| crystal | space group | theory | result |
|---|---|---|---|
| orthorhombic AgNa2P | Cmcm, orthorhombic | revPBE0 | cell volume (Z = 4) 357.4 Å³ |
| monoclinic Ba4GeI3 | P2/c, monoclinic | r2SCAN+rVV10 | unit cell volume (16 atoms) 682.1 Å³ |
| fcc Pd | - | PET-OMAD-S (machine-learned potential) | cell volume (4 atoms) 58.14 Å³ |
| monoclinic Pb5Se7 | C2/m, monoclinic | SevenNet-l3i5 (machine-learned potential) | unit cell volume 718.6 Å³; number of formula units Z 2 |